When Cu2Se (space group Pca21) (wavelength: 980, thickness: 1500, diameter: 20, bias: 2, gap: HSE06, bands: hse06, electron mobility: 400) is calculated with a device simulation on DFT inputs (remark: with an input set by hand), the μe in the photodiode is 400.0 cm²/Vs. We ran AMSET (on HSE06's bands) on tetragonal Pb4CaTe5 (space group I4/mmm) (wavelength: 850, thickness: 600, diameter: 5, bias: 1.2, gap: HSE06, bands: hse06) and found that its μe in the photodiode is 669.9 cm²/Vs and its hole mobility in the photodiode is 193.2 cm²/Vs. When ZrGeO4 (space group I41/a) (wavelength: 193, thickness: 1200, diameter: 40, bias: 3, gap: HSE06, bands: semilocal) is calculated with AMSET (on r²SCAN's bands), the μe in the photodiode is 22.6 cm²/Vs and the hole mobility in the photodiode is 5.6 cm²/Vs.